Calculated properties

Li₆AlSi [R3̄m, no. 166]
functional: PBE
volume of the conventional unit cell (hexagonal axes, 48 atoms): 746.9 Å³

LaYCN₂O₂ [P3m1, no. 156]
functional: LAK
volume of the conventional unit cell: 109.4 Å³
number of atoms in the cell: 7

NaNCO [R3m, no. 160]
functional: PET-OMAD-S (machine-learned potential)
volume of the conventional unit cell (hexagonal axes): 171.6 Å³
number of atoms in the cell: 12
volume per atom: 14.30 Å³

VN [P6₃mc, no. 186]
functional: r2SCAN
volume of the conventional unit cell (Z = 2): 42.20 Å³

LuMoO₄ [C2/c, no. 15]
functional: PBEsol
volume of the conventional unit cell (24 atoms): 277.7 Å³

BaAuBO₃ [C2/m, no. 12]
functional: r2SCAN
volume of the conventional unit cell: 435.1 Å³
number of atoms in the cell: 24
volume per atom: 18.13 Å³

NaLiHgO₂ [P4/nmm, no. 129]
functional: r2SCAN
volume of the conventional unit cell: 146.2 Å³
number of formula units Z: 2
volume per atom: 14.62 Å³

Y₂AuSn [Amm2, no. 38]
functional: r2SCAN
volume of the conventional unit cell (Z = 2): 208.4 Å³

NiNbF8 [P-1]
functional: r2SCAN+U+rVV10
volume of the conventional unit cell (20 atoms): 260.2 Å³

BaSrMg5Cd5 [Pmmm]
functional: PBEsol
volume of the conventional unit cell (12 atoms): 308.7 Å³

Li₆BeO₄ [P4₂/nmc, no. 137]
functional: r2SCAN
volume of the conventional unit cell: 170.7 Å³
number of atoms in the cell: 22

TiSiC₂ [P6₃mc, no. 186]
functional: LDA
volume of the conventional unit cell: 90.17 Å³
number of atoms in the cell: 8